With DFT-r2SCAN, we obtain for MnCo3 in P4/mmm a volume of the unit cell (Z = 2) of 92.01 Å³.
With DFT-PBEsol, we obtain for CoCu in R-3m a volume of the unit cell (hexagonal axes) of 130.2 Å³, a number of formula units Z of 6 and a volume per atom of 10.85 Å³.